Calculated properties

monoclinic MgNiSi₂ (magnesium nickel silicide) [P2₁/m], Ga in dilute solid solution | r²SCAN | solution enthalpy ΔH_sol of gallium: 0.16 eV | solution energy of Ga at the solubility limit: 0.35 eV | Ga solute misfit volume ΔV: 3.1 Å³